Computed values

FrNpSe2 [P63/mmc] by r2SCAN+rVV10 → electron mass (in the ab plane) 0.43 m_e, electron mass (along c) 1.2 m_e